Computed values

compound	space group	functional	result
Ga4TeSe3	P3m1, trigonal	SevenNet-l3i5+D3(BJ) (machine-learned potential)	conventional cell volume 210.0 Å³; number of formula units Z 1
Na3Sc2(BO3)3	R-3c, rhombohedral	r2SCAN	unit cell volume (hexagonal axes, Z = 6) 1276 Å³
ZnGeN2	P3m1, trigonal	PBE	unit cell volume (Z = 1) 47.94 Å³
Zr2PtN	Cmcm, orthorhombic	r2SCAN	conventional cell volume (Z = 4) 247.2 Å³